Within DFT-r2SCAN, Ba2Ru2Ge2N (C2/m) is found to have a ħω_p of 3.10 eV, a root mean square (RMS) electron velocity on the Fermi surface of 4.72 ×10⁵ m/s, a ρλ of 25.7 ×10⁻¹⁶ Ω m², a minimum plasma frequency of 1.84 eV, a largest principal value of ω_p of 4.15 eV and a product of bulk resistivity and mean free path (ρ_0λ) along the optimal axis of 14.6 ×10⁻¹⁶ Ω m².
Within DFT-r2SCAN, the (001) surface of SmAcBe2O5 (C2) (remark: 4f levels left out) is found to have a surface ionisation energy of 3.52 eV.
Hf4AuZnN2 (P-6m2) was studied in DFT-r2SCAN, where its N 2p PDOS per atom integrated over occupied states equals 4.1 and its E_F-referenced center of mass of the occupied N 2p partial DOS equals -5.68 eV.
Within DFT-r2SCAN, CaSmCuO3Cl (P4/nmm) is found to have a Néel temperature excluding 4f moments of 215 K, a magnetic ordering temperature in the mean-field approximation with 4f moments omitted of 420 K, a Curie-Weiss temperature Θ_CW (4f moments not included) of -284 K, a magnon bandwidth of 511 meV and a largest spin-wave velocity of 160 km/s.
A (100) slab of Fe2Co2Al7 (C2/m) (8.9 Å film) was studied in DFT-r2SCAN, where its mean distance to the closest neighbouring atom equals 2.423 angstrom, its separation of the film's two opposite outermost atomic planes equals 8.014 angstrom and its minimum distance between any two atoms equals 2.359 angstrom.
Within r2SCAN+rVV10, BaSb2F8 (C2/m) is found to have an electron effective mass for density of states calculations of 1.1 m_e, a 300 K effective density of conduction-band states N_C of 2.7e+19 cm⁻³, an energy separation to the next conduction band of 1.08 eV, an effective mass of holes of 3.0 m_e, a density of states effective mass of holes of 6.0 m_e and a valence-band effective DOS at 300 K of 3.7e+20 cm⁻³.
Within HSE06 with spin–orbit coupling, holes in RbSn2Cl5 (I4/mcm) is found to have a 600 K Seebeck coefficient when doped to 1e+18 carriers per cubic centimeter of 730 μV/K, a 600 K Seebeck coefficient when doped to 1e+19 carriers per cubic centimeter of 531 μV/K, a 600 K Seebeck coefficient when doped to 1e+20 carriers per cubic centimeter of 333 μV/K and a 600 K Seebeck coefficient when doped to 1e+21 carriers per cubic centimeter of 138 μV/K.
HfCo3Al2 (P-3m1) was studied in DFT-r2SCAN, where its orbital-resolved DOS at E_F for Hf 5d (eV⁻¹ per Hf atom) equals 0.25, its orbital-resolved DOS at E_F for Co 3d (eV⁻¹ per Co atom) equals 0.27 and its orbital-resolved DOS at E_F for Al 3p (eV⁻¹ per Al atom) equals 0.15.
Within DFT-HSE06, Si at the Al position in a-O60La20Al20 (mean over sites) (remark: this method missed its lab check; a learned potential made the glass) is found to have a vertical level position in the gap measured from E_V, charge change -1 to 0 of 1.59 eV and an E_CBM − ε_vert(-1→0) of 3.68 eV.
Mg5S4Se (R3m) was studied in DFT-r2SCAN, where its m_e* equals 0.26 m_e.
Within r2SCAN with spin–orbit coupling, hexagonal Rb3Bi (remark: The undoped crystal's own electrons and holes change the coefficient by 10 μV/K or more up to 10²⁰ per cm³ at 300 K, up to 10²¹ at 600 K and up to 10²¹ at 900 K, and the second set's often at heavier doping and lower temperature too. Those values, of which some even have their sign reversed, hang on the overlap, and on giving electrons and holes the same relaxation time. r2SCAN can close a real gap. HSE06 gives these bands no gap) is found to have an intrinsic a-axis thermopower at 300 K of -54 μV/K, an intrinsic a-axis thermopower at 600 K of -70 μV/K, an intrinsic a-axis thermopower at 900 K of -82 μV/K, a S_c (undoped, 600 K) of -69 μV/K and a S_c (undoped, 900 K) of -78 μV/K.
Within r2SCAN with HSE06 band edges, the H interstitial in double perovskite Ba2ScTaO6 (in the growth that favours it most) is found to have a formation energy in the +1 charge state with the Fermi level at the valence band maximum of -1.32 eV and a formation energy in the -1 charge state with the Fermi level at the valence band maximum of 6.91 eV.